First-principles data

Calculations on TlNiF₆ (R3̄) with DFT-PBEsol yield a lowest optical phonon at the zone centre (negative if imaginary) of -118.1 cm⁻¹.

With DFT-r2SCAN, we obtain for FrCm(SO₄)₂ (P3̄) an energy above hull of 8 meV/atom, a density of 4.84 g/cm³, a net moment of 0.00 μB per formula unit and a formation energy with spin-orbit coupling of -2.161 eV/atom.

With r2SCAN+rVV10, we obtain for Sr₂PdAl (R3m) an elastic constant (C11) of 47.8 GPa, an elastic constant (C12) of 30.7 GPa, an elastic constant (C13) of 13.8 GPa, an elastic constant (C33) of 25.2 GPa, an elastic constant (C44) of 6.9 GPa and an elastic constant (C14) of 2.6 GPa.

With DFT-r2SCAN, we obtain for SrCo2As2 (I4/mmm) a lowest optical phonon at the zone centre (negative if imaginary) of 111.9 cm⁻¹.

With r2SCAN+rVV10, we obtain for ordered YTe₀.₇₅S₀.₂₅ (Cmmm) a states at Fermi level with spin-orbit coupling of 0.37 per eV per atom.

Calculations on AgPdF6 (Cc) with DFT-HSE06 yield an electronic permittivity of 3.66, a refractive index of 1.91, a birefringence of 0.116, a reflectance below the gap of 0.098 and an electronic polarisability of 11.8 Å³ per formula unit.

Calculations on Sc₂AuZn (Pmmn) with DFT-r2SCAN yield an absorption of a small sphere in water (400 to 700 nm) of 18 μm²/μm³ and an absorption of a small sphere in water (700 to 1350 nm) of 8.4 μm²/μm³.

With DFT-r2SCAN, we obtain for the 193Ir Mössbauer spectrum of CaIrB (Cmce) an isomer shift against Ir metal (Ir) of 1.93 mm/s.